First-principles data

Calculations on the BaGe2F6 (110) surface (C2/c, #15) (outermost layer half a layer of F, subsurface GeF, from the bulk band edges) with HSE06 yield a surface ionization potential (IP) of 7.02 eV.

With PBEsol, we obtain for the (110) surface of LaBrI2 (P21/m) (11.6 Å film) a surface ionization potential (IP) of 6.34 eV.

With r2SCAN+D3(BJ), we obtain for a two-dimensional structure of SiBiTe3 (R-3, #148) (number of layers: 1) a surface ionization potential (IP) of 5.50 eV.

With r²SCAN, we obtain for the (001) surface of RbAuCdS2 (Pcca) (10.4 Å film) a surface ionization potential (IP) of 3.72 eV.